First-principles data

formula, symmetry, functional, remark, result
SO2, P1, HSE06+D3, doubtful: two programs disagree under rVV10, unit-cell volume 118.5 Å³; number of atoms in the cell 6
β-Fe2O5P, I41/amd, SevenNet-l3i5 (machine-learned potential), -, unit cell volume 371.5 Å³; number of formula units Z 4; volume per atom 11.61 Å³